First-principles data

Compound, Symmetry, Functional, Remark, Result
BiHg3I3, R3m, r2SCAN+rVV10, -, total magnetic moment 0.00 μB/formula unit
Cu2Ni2Zn, R-3m, r2SCAN+rVV10, another spin order may be lower, magnetic moment 1.22 μB per formula unit
Pb4Sn11Te16V, Cm, r2SCAN+rVV10, the magnetic order is undecided, net magnetic moment per formula unit 3.00 μB
CoV, Pm-3m, DFT (PBEsol), -, magnetic moment 1.82 μB per formula unit
CaFe2O11Re2Sr3, P4/mmm, r2SCAN+U, -, total magnetic moment 0.00 μB per formula unit
Cu4Gd3Ge4, Immm, DFT (r2SCAN), -, magnetic moment per formula unit 0.00 μB
AsMnSe4, C2/m, r2SCAN+rVV10, -, total magnetic moment 2.41 μB per formula unit
F4OTlV, C2, r2SCAN+rVV10, -, net moment 0.00 μB per formula unit